{"compound": "Sc4GeSiC2", "space_group": "P-6m2", "method": "r2SCAN meta-GGA", "energy above the convex hull [meV atom⁻¹]": 78, "E_coh per atom [eV atom⁻¹]": 5.68, "total density of states (TDOS) at E_F [per eV per atom]": 0.17, "Sommerfeld constant without mass enhancement [mJ/(mol K²)]": 3.20, "mass per unit volume [g/cm^3]": 3.83}
{"compound": "Ti4Au2CN", "space_group": "P-3m1", "method": "r2SCAN meta-GGA", "energy above the convex hull [meV atom⁻¹]": 55, "E_coh per atom [eV atom⁻¹]": 5.72, "total density of states (TDOS) at E_F [per eV per atom]": 0.51, "Sommerfeld constant without mass enhancement [mJ/(mol K²)]": 9.52, "mass per unit volume [g/cm^3]": 9.35, "ΔE_f with SOC [eV atom⁻¹]": -0.993}
{"compound": "Mg2Co", "space_group": "Fddd", "method": "r2SCAN meta-GGA", "energy above the convex hull [meV atom⁻¹]": 86, "E_coh per atom [eV atom⁻¹]": 2.63, "total density of states (TDOS) at E_F [per eV per atom]": 0.30, "Sommerfeld constant without mass enhancement [mJ/(mol K²)]": 2.10, "mass per unit volume [g/cm^3]": 3.49}
{"compound": "LaMgAl", "space_group": "No. 74", "method": "r2SCAN meta-GGA", "energy above the convex hull [meV atom⁻¹]": 4, "E_coh per atom [eV atom⁻¹]": 3.43, "total density of states (TDOS) at E_F [per eV per atom]": 0.48, "Sommerfeld constant without mass enhancement [mJ/(mol K²)]": 3.36, "mass per unit volume [g/cm^3]": 4.24}
{"compound": "BaGdO", "space_group": "No. 129", "method": "PET-OMat, harmonic, at constant volume, on a structure that the potential relaxed and DFT didn't", "harmonic phonon heat capacity at 298 K calculated with a machine-learned potential [J/(mol K)]": 69.0}
{"compound": "WMoRh2", "space_group": "No. 123", "method": "DFT (PBEsol)", "lowest zone-centre optic mode frequency (negative when imaginary) [cm-1]": 127.3, "orientation-averaged linear thermal expansion coefficient α_L(300 K) [10⁻⁶/K]": 6.758, "α_⊥c(300 K) [10⁻⁶/K]": 5.838, "linear thermal expansion coefficient parallel to the c axis at 300 K [10⁻⁶/K]": 8.597, "Grüneisen constant γ at 300 K": 2.274, "C_P(T = 300 K) [J/(mol K)]": 97.08}
{"compound": "fluorite-type SrCl2", "lab value": "heat capacity = 18.07 cal/(mol K) (α, 298 K)", "method": "r²SCAN+rVV10", "constant-volume heat capacity (Cv, 50 K) [J/(mol K)]": 26.4, "constant-volume heat capacity (Cv, 100 K) [J/(mol K)]": 53.4, "constant-volume heat capacity (Cv, 200 K) [J/(mol K)]": 68.4, "constant-volume heat capacity (Cv, 298 K) [J/(mol K)]": 71.7, "constant-volume heat capacity (Cv, 600 K) [J/(mol K)]": 74.1, "constant-volume heat capacity (Cv, 1000 K) [J/(mol K)]": 74.4}
{"compound": "SrCr4Se8", "space_group": "No. 166", "method": "r²SCAN+rVV10", "phonon contribution to the entropy (T = 50 K) [J/(mol K)]": 58, "phonon contribution to the entropy (T = 100 K) [J/(mol K)]": 169, "phonon contribution to the entropy (T = 200 K) [J/(mol K)]": 346, "phonon contribution to the entropy (T = 298 K) [J/(mol K)]": 465, "phonon contribution to the entropy (T = 600 K) [J/(mol K)]": 685, "phonon contribution to the entropy (T = 1000 K) [J/(mol K)]": 850}
{"compound": "Ti3Sn", "space_group": "No. 223", "method": "PET-OMAD-S (machine-learned potential)", "lowest zone-centre optic mode frequency (negative when imaginary) [cm-1]": 89.97, "orientation-averaged linear thermal expansion coefficient α_L(300 K) [10⁻⁶/K]": 11.46, "Grüneisen constant γ at 300 K": 1.666, "C_P(T = 300 K) [J/(mol K)]": 96.00, "entropy at 298.15 K [J/(mol K)]": 130.44}
{"compound": "MgSe2", "space_group": "No. 58", "method": "r2SCAN meta-GGA", "constant-volume heat capacity (Cv, 50 K) [J/(mol K)]": 23.1, "constant-volume heat capacity (Cv, 100 K) [J/(mol K)]": 47.1, "constant-volume heat capacity (Cv, 200 K) [J/(mol K)]": 65.1, "constant-volume heat capacity (Cv, 298 K) [J/(mol K)]": 70.2, "constant-volume heat capacity (Cv, 600 K) [J/(mol K)]": 73.5, "constant-volume heat capacity (Cv, 1000 K) [J/(mol K)]": 74.4}
{"compound": "Ca2Pd2Al", "space_group": "No. 71", "method": "r2SCAN meta-GGA", "energy above the convex hull [meV atom⁻¹]": 12, "E_coh per atom [eV atom⁻¹]": 3.97, "total density of states (TDOS) at E_F [per eV per atom]": 0.41, "Sommerfeld constant without mass enhancement [mJ/(mol K²)]": 4.85, "mass per unit volume [g/cm^3]": 4.89}
{"compound": "Nb3Te4S2", "space_group": "No. 12", "method": "r²SCAN+rVV10", "energy above the convex hull [meV atom⁻¹]": 58, "E_coh per atom [eV atom⁻¹]": 4.81, "total density of states (TDOS) at E_F [per eV per atom]": 0.30, "Sommerfeld constant without mass enhancement [mJ/(mol K²)]": 6.39, "mass per unit volume [g/cm^3]": 6.35, "ΔE_f with SOC [eV atom⁻¹]": -0.760}
{"compound": "TiVH4", "space_group": "P4/mmm", "method": "r2SCAN meta-GGA", "energy above the convex hull [meV atom⁻¹]": 2, "E_coh per atom [eV atom⁻¹]": 3.53, "total density of states (TDOS) at E_F [per eV per atom]": 0.26, "Sommerfeld constant without mass enhancement [mJ/(mol K²)]": 3.66, "mass per unit volume [g/cm^3]": 4.15}
{"compound": "NiAs2O6", "space_group": "No. 162", "method": "r²SCAN+U", "constant-volume heat capacity (Cv, 50 K) [J/(mol K)]": 11.7, "constant-volume heat capacity (Cv, 100 K) [J/(mol K)]": 45.0, "constant-volume heat capacity (Cv, 200 K) [J/(mol K)]": 108.9, "constant-volume heat capacity (Cv, 298 K) [J/(mol K)]": 151.2, "constant-volume heat capacity (Cv, 600 K) [J/(mol K)]": 200.7, "constant-volume heat capacity (Cv, 1000 K) [J/(mol K)]": 215.1}
{"compound": "Ni3RhZn", "space_group": "No. 11", "method": "r2SCAN meta-GGA", "energy above the convex hull [meV atom⁻¹]": 95, "E_coh per atom [eV atom⁻¹]": 4.25, "total density of states (TDOS) at E_F [per eV per atom]": 0.87, "Sommerfeld constant without mass enhancement [mJ/(mol K²)]": 10.20, "mass per unit volume [g/cm^3]": 9.76}
{"compound": "chalcopyrite CdSnAs2", "space_group": "No. 122", "lab value": "heat capacity = 97.6 J/(mol K), standard entropy = 173.3 J/(mol K)", "method": "r2SCAN meta-GGA", "C_P(T = 300 K) [J/(mol K)]": 95.48, "entropy at 298.15 K [J/(mol K)]": 158.36}
{"compound": "Ag2GaSnS4", "space_group": "No. 82", "method": "r2SCAN meta-GGA", "energy above the convex hull [meV atom⁻¹]": 95, "E_coh per atom [eV atom⁻¹]": 3.36, "total density of states (TDOS) at E_F [per eV per atom]": 0.24, "Sommerfeld constant without mass enhancement [mJ/(mol K²)]": 4.56, "mass per unit volume [g/cm^3]": 4.61, "ΔE_f with SOC [eV atom⁻¹]": -0.402}
{"compound": "KSbCl6", "space_group": "C2/c", "method": "r²SCAN+rVV10", "phonon contribution to the entropy (T = 50 K) [J/(mol K)]": 52.8, "phonon contribution to the entropy (T = 100 K) [J/(mol K)]": 122.4, "phonon contribution to the entropy (T = 200 K) [J/(mol K)]": 228.0, "phonon contribution to the entropy (T = 298 K) [J/(mol K)]": 300.0, "phonon contribution to the entropy (T = 600 K) [J/(mol K)]": 434.4, "phonon contribution to the entropy (T = 1000 K) [J/(mol K)]": 535.2}
{"compound": "LiTi3S6", "space_group": "P-3m1", "method": "r²SCAN+rVV10", "constant-volume heat capacity (Cv, 50 K) [J/(mol K)]": 33, "constant-volume heat capacity (Cv, 100 K) [J/(mol K)]": 106, "constant-volume heat capacity (Cv, 200 K) [J/(mol K)]": 192, "constant-volume heat capacity (Cv, 298 K) [J/(mol K)]": 221, "constant-volume heat capacity (Cv, 600 K) [J/(mol K)]": 242, "constant-volume heat capacity (Cv, 1000 K) [J/(mol K)]": 247}
{"compound": "RbFeO3", "space_group": "No. 166", "method": "PBEsol+DMFT", "Sommerfeld coefficient γ [mJ/(mol K²)]": 13.835}
{"compound": "La3Sb2P", "space_group": "No. 70", "method": "r²SCAN+rVV10", "energy above the convex hull [meV atom⁻¹]": 32, "E_coh per atom [eV atom⁻¹]": 5.23, "total density of states (TDOS) at E_F [per eV per atom]": 0.07, "Sommerfeld constant without mass enhancement [mJ/(mol K²)]": 0.96, "mass per unit volume [g/cm^3]": 5.92, "ΔE_f with SOC [eV atom⁻¹]": -1.592}
{"compound": "Ba2CaAg3Bi4", "space_group": "P-4m2", "method": "r²SCAN+rVV10", "energy above the convex hull [meV atom⁻¹]": 32, "E_coh per atom [eV atom⁻¹]": 3.28, "total density of states (TDOS) at E_F [per eV per atom]": 0.13, "Sommerfeld constant without mass enhancement [mJ/(mol K²)]": 3.1, "mass per unit volume [g/cm^3]": 7.99, "ΔE_f with SOC [eV atom⁻¹]": -0.619}
{"compound": "Au2NiRhO4", "space_group": "No. 166", "system": "1/1 superlattice", "method": "PBEsol+DMFT", "remark": "doubtful: the k-mesh, or the interpolation on it, may be too coarse", "Sommerfeld coefficient γ [mJ/(mol K²)]": 27.648}
{"compound": "KLiSe", "space_group": "No. 129", "method": "DFT (PBEsol)", "entropy at 298.15 K [J/(mol K)]": 101.91}
{"compound": "Zr4FeNiSb2", "space_group": "Pm", "system": "on the lattice of Zr4FeNiAs2", "method": "PBEsol+DMFT", "Sommerfeld coefficient γ [mJ/(mol K²)]": 16.216}
{"compound": "PdZnAl3", "space_group": "Cmce", "method": "r2SCAN meta-GGA", "energy above the convex hull [meV atom⁻¹]": 110, "E_coh per atom [eV atom⁻¹]": 3.57, "total density of states (TDOS) at E_F [per eV per atom]": 0.26, "Sommerfeld constant without mass enhancement [mJ/(mol K²)]": 3.10, "mass per unit volume [g/cm^3]": 5.27}
{"compound": "Y2Rh5P2", "space_group": "No. 123", "method": "PBEsol+DMFT", "Sommerfeld coefficient γ [mJ/(mol K²)]": 9.000}
{"compound": "Sc2GeO5", "space_group": "C2/c", "method": "r2SCAN meta-GGA", "phonon contribution to the entropy (T = 50 K) [J/(mol K)]": 4.8, "phonon contribution to the entropy (T = 100 K) [J/(mol K)]": 24.8, "phonon contribution to the entropy (T = 200 K) [J/(mol K)]": 80.8, "phonon contribution to the entropy (T = 298 K) [J/(mol K)]": 132.8, "phonon contribution to the entropy (T = 600 K) [J/(mol K)]": 248.8, "phonon contribution to the entropy (T = 1000 K) [J/(mol K)]": 345.6}
{"compound": "Ni2Co8Pt", "space_group": "C2/m", "method": "PBEsol+DMFT", "Sommerfeld coefficient γ [mJ/(mol K²)]": 219.4}
{"compound": "Pd6AgGe", "space_group": "No. 123", "method": "r2SCAN meta-GGA", "energy above the convex hull [meV atom⁻¹]": 73, "E_coh per atom [eV atom⁻¹]": 4.10, "total density of states (TDOS) at E_F [per eV per atom]": 0.62, "Sommerfeld constant without mass enhancement [mJ/(mol K²)]": 11.76, "mass per unit volume [g/cm^3]": 11.23}
{"compound": "Rb6O2Se", "space_group": "No. 157", "method": "r²SCAN+rVV10", "phonon contribution to the entropy (T = 50 K) [J/(mol K)]": 84.6, "phonon contribution to the entropy (T = 100 K) [J/(mol K)]": 187.2, "phonon contribution to the entropy (T = 200 K) [J/(mol K)]": 321.3, "phonon contribution to the entropy (T = 298 K) [J/(mol K)]": 406.8, "phonon contribution to the entropy (T = 600 K) [J/(mol K)]": 560.7, "phonon contribution to the entropy (T = 1000 K) [J/(mol K)]": 674.1}
{"compound": "K2Pd3As", "space_group": "No. 166", "method": "r2SCAN meta-GGA", "energy above the convex hull [meV atom⁻¹]": 0.0, "E_coh per atom [eV atom⁻¹]": 3.15, "total density of states (TDOS) at E_F [per eV per atom]": 0.23, "Sommerfeld constant without mass enhancement [mJ/(mol K²)]": 3.18, "mass per unit volume [g/cm^3]": 6.64}